| Formula | Symmetry | System | Method | Remark | Result |
|---|---|---|---|---|---|
| Ho2TbRb3O6 | C2/m | - | DFT-r2SCAN | - | volume 17 Å³ per atom |
| C | Fd-3m | substitutional sodium impurity (Na_C) | DD-RSH-CAM | - | transition level above valence band (-2/-3) 5.05 eV; transition level below conduction band (-2/-3) 0.53 eV |
| PdNi3TiHf2As4 | Pm | - | DFT-r2SCAN | - | field gradient Vzz (Ti) -1.68 ×10²¹ V/m²; field gradient's asymmetry (Ti) 0.71; quadrupole coupling size (Ti) 10.1 MHz; highest NQR line (Ti) 2.04 MHz |
| AlTi3Zr2 | P-62c | - | DFT-r2SCAN | - | plasma frequency 2.18 eV; rms Fermi velocity 1.82 ×10⁵ m/s; resistivity times mean free path 20.2 ×10⁻¹⁶ Ω m²; lowest plasma frequency 1.81 eV; highest plasma frequency 2.35 eV; resistivity times mean free path along best axis 18.2 ×10⁻¹⁶ Ω m² |
| InCdAgS3 | Cm | sulfur vacancy (V_S), 2a site at (0.5, 0, 0.25) | r2SCAN+rVV10 with HSE06 band edges | - | transition level above valence band (+2/0) 0.06 eV; transition level below conduction band (+2/0) 1.20 eV |
| I4/mcm SrS2(112) on I-42d AgGaS2(101) | - | - | r2SCAN+rVV10 with HSE06 band edges | - | valence offset (film less substrate) 0.54 eV; conduction offset (film less substrate) 0.65 eV |
| Li2Sn(OH)6·2H2O | P21/c | T = 300 K | r2SCAN+rVV10 | - | median lifetime (heat carriers along the worst direction) 8.0 ps |
| Ga2Mn3VC2 | P3m1 | - | DFT-PBEsol | without LO-TO splitting | highest zone-center phonon frequency 711 cm⁻¹ |
| α-Mg3Sb2(0001)/cubic germanium(110) heterointerface, coincidence cell 2 | - | - | r2SCAN+rVV10 with HSE06 band edges | - | valence offset (film less substrate) -0.413 eV; conduction offset (film less substrate) -0.566 eV |
| dhcp Al | P63/mmc | - | DFT-r2SCAN | - | electrons per atom (filled shells, Al 3p) 2.1; band centre from the Fermi level (filled shells, Al 3p) -4.52 eV |
| Ni3Sb on top of zinc oxide (0001) | - | - | r2SCAN with HSE06 band edges | this method failed its lab check | electron barrier -0.33 eV; hole barrier 2.83 eV |
| Al2FeNiS5 | P63/mmc | - | r2SCAN+rVV10 | - | net magnetic moment 0.0 μB per atom |
| ZrY2LaN4 | P2/m | - | DFT-r2SCAN | - | daylight through a 10 nm film 77 %; width of hyperbolic range 0.00 eV; mean interband ε2 from 800 to 2500 nm 0.77 |
| Nb3TiAg8Sr3O13 | P4/nmm | - | r2SCAN+rVV10 | - | density 6.92 g/cm³; energy above competing phases 63 meV/atom; cohesive energy 5.57 eV/atom; states at Fermi level 0.12 per eV per atom |
| BiCaBS4 | C2/m | - | r2SCAN+rVV10 | - | hole mass (along b) 0.30 m_e; hole mass (at 14° from [10−1]) 1.1 m_e; hole mass (at 11° from [101]) 13 m_e |
| Nb3SI4Br3 | P3m1 | - | r2SCAN+rVV10 | - | mean electron effective mass 2.60 electron masses |
| CdAg2SiTeS3 | Cm | carbon atom occupying a sulfur lattice site (C_S) | r2SCAN, against HSE06's band edges | - | defect's acceptor level, above the valence-band top 0.79 eV; defect's deepest level, from the nearer band edge 0.70 eV; peak of the defect's emission 0.62 eV; defect's classical barrier to capture 0.55 eV |
| I-42d ZnSnAs2(110) on F-43m InP(110) | - | - | r2SCAN+rVV10 | - | work of separation 1.63 J/m²; shortest distance across 2.34 Å; interface dipole 0.05 eV |
| CuAu-ordered InCuS2 | - | hydrogen at an interstitial site (H_i), at the defect's most favorable μ limit | r2SCAN with HSE06 band edges | - | formation energy with Fermi level in mid gap 1.41 eV |
| Mg4RbPAs2 | P4/mmm | - | DFT-HSE06 | without LO-TO splitting | highest zone-center phonon frequency 328 cm⁻¹ |
| NbSe2 | P63/mmc | - | HSE06+D3(BJ) | - | formation energy -1.0 eV per atom |
| NbGaN2 | P63/mmc | - | DFT-PBEsol | - | volume 10 Å³ per atom |
| InGd3O6 | Cmc21 | T = 300 K | DFT-r2SCAN | - | median free path (heat carriers) 50 nm; median speed (heat carriers) 2.5 km/s; median lifetime (heat carriers) 16 ps |
| Pt6Pd2LaCaB2 | P6/mmm | - | DFT-r2SCAN | - | mean Bader basin volume (Ca) 14.3 Å³; mean Bader basin volume (La) 18.6 Å³; mean Bader basin volume (Pd) 18.9 Å³; mean Bader basin volume (Pt) 19.3 Å³; mean Bader basin volume (B) 6.2 Å³ |
| Mg4ZnIn4 | I4/mmm | - | DFT-r2SCAN | - | plasma frequency 7.55 eV; rms Fermi velocity 11.2 ×10⁵ m/s; resistivity times mean free path 10.3 ×10⁻¹⁶ Ω m²; lowest plasma frequency 7.33 eV; highest plasma frequency 7.98 eV; resistivity times mean free path along best axis 9.10 ×10⁻¹⁶ Ω m² |
| RhLaSi | P213 | - | DFT-r2SCAN | - | superconducting temperature at other mu star (0.10) 0.00 K; superconducting temperature at other mu star (0.16) 0.00 K |
| Cu2KH3Se2O10 | C2/m | - | DFT-HSE06 | - | computed band gap 3.9 eV |
| Sn2Mg6Ge | P-3m1 | - | DFT-r2SCAN | - | electrons per atom (filled shells, Ge 4p) 4.6; band centre from the valence band top (filled shells, Ge 4p) -2.65 eV |
| Sc2S3 | C2/m | temperature: 300 | DFT-r2SCAN | - | lattice thermal conductivity along c at 300 K by the Boltzmann equation in r2SCAN 4.51 W/(m K) |
| HgInUBr6 | P-31c | - | r2SCAN+U shifted to the HSE06 gap | - | refractive index at 589 nm (across c) 1.76; refractive index at 589 nm (along c) 1.96 |
| Sr2PdNpO6 | C2/m | - | DFT-r2SCAN | - | nearest neighbours (Np–O) 1.96 Å; nearest neighbours (Pd–O) 2.01 Å; nearest neighbours (Sr–O) 2.44 Å |
| interface of In0.1875Al0.3125Ga0.5N with gallium nitride, coherently strained to (10−10)-oriented GaN | - | - | HSE06 with spin–orbit coupling | this method failed a lab check: barrier for holes | hole barrier from the first layer into the second -0.112 eV |